## K2Al2Sb2O7 [R-3m]
GGA-PBEsol results
net moment per formula unit: 0.00 μB

## Au3Cd [Pm-3m]
r²SCAN results
magnetic moment: 0.00 μB per formula unit

## Mn3Pb2 [Ibam, #72]
r²SCAN results
remark: the magnetic order is undecided
total magnetic moment per formula unit: 0.00 Bohr magnetons

## KAlTe2 [C2/c, #15]
r2SCAN+rVV10 results
net magnetic moment: 0.00 μB/formula unit

## MgBeS2 [I-42d, #122]
r²SCAN results
magnetic moment per formula unit: 0.00 μB

## WMo3B2 [Fmm2, #42]
r²SCAN results
magnetic moment: 0.00 μB/formula unit

## Sr2MgIrO6 [Fm-3m, #225]
r²SCAN results
total magnetic moment: 0.00 μB per formula unit

## RhPtZn2 [Fm-3m]
r²SCAN results
total spin moment: 0.00 μB per formula unit

## MnRuAl2 [P4/mmm, #123]
r²SCAN results
magnetic moment: 0.00 μB/formula unit

## Mo2O4(SO4) [P21]
r2SCAN+U results
magnetic moment: 0.00 μB/formula unit

## Ni3Pt [P63/mmc, #194]
BEEF-vdW results
total spin moment: 2.40 μB/formula unit

## tetragonal ZrOS [P4/nmm]
r2SCAN+rVV10 results
magnetic moment: 0.00 μB/formula unit

## NiCrF5 [C2/c]
GGA-PBEsol results
remark: other calculations of this phase find no net moment
net moment per formula unit: 4.90 μB

## MnAl [Pm-3m, #221]
HSE06 results
remark: another spin order may be lower
total magnetic moment: 3.30 μB per formula unit

## Magnéli phase V7O13
r2SCAN+U+rVV10 results
total magnetic moment: 9.0 μB per formula unit

## Mn2RhB2 [Cmmm, #65]
r2SCAN+rVV10 results
remark: another spin order may be lower
net moment: 6.58 μB/formula unit

## RhNi3 [Pm-3m, #221]
r2SCAN+rVV10 results
magnetic moment per formula unit: 3.51 μB

## MnSn2 [I4/mcm, #140]
WC results
remark: other calculations of this phase find no net moment
total spin moment: 2.07 μB/formula unit

## Na2AgCuF6 [P21/c, #14]
r²SCAN results
total spin moment: 0.00 μB/formula unit

## rutile CrO2 [P42/mnm, #136]
r2SCAN+U results
magnetic moment: 2.00 μB per formula unit

## CaZn [Pm-3m, #221]
r²SCAN results
total spin moment: 0.00 μB/formula unit

## Heusler TiAlCo2
rSCAN results
remark: doubtful
net moment: 1.00 μB/formula unit

## SrFe2Si2 [I4/mmm]
r²SCAN results
total magnetic moment: 0.00 μB/formula unit

## YbPb [P4/mmm, #123]
r²SCAN results
net moment per formula unit: 0.00 μB

## Zn30OTe24S5 [Cm, #8]
HSEsol results
total spin moment: 0.00 μB/formula unit

## LaCuBiSb [P4/nmm, #129]
r²SCAN results
magnetic moment per formula unit: 0.00 μB

## GdSi2 [I41/amd]
r²SCAN results
total magnetic moment: 0.00 μB per formula unit

## Ce4ReBr5 [C2/m, #12]
r2SCAN+U results
magnetic moment: 4.8 μB per formula unit

## MgMnSnS4 [Imma, #74]
r²SCAN results
total magnetic moment: 0.00 μB per formula unit

## CsRbLi2Cl4 [P4mm, #99]
r2SCAN+rVV10 results
total magnetic moment: 0.00 μB per formula unit

## Zr3Cu3Sb4 [I-43d, #220]
r²SCAN results
remark: the magnetic order is undecided
magnetic moment: 0.26 μB per formula unit

## LaCoO3 [R-3c]
r²SCAN results
remark: other calculations of this phase find no net moment
net magnetic moment: 1.96 μB per formula unit